First-principles data

Q: What does r2SCAN give for Ta2BeB6 (P6mm)?
A: The density is 9.11 g/cm³, the cohesive energy is 6.77 eV/atom and the states at Fermi level is 0.16 per eV per atom.

Q: What does r2SCAN give for Cs11Lu5W12O49 (R3m)?
A: The density is 5.68 g/cm³, the energy above competing phases is 54 meV/atom and the cohesive energy is 6.03 eV/atom.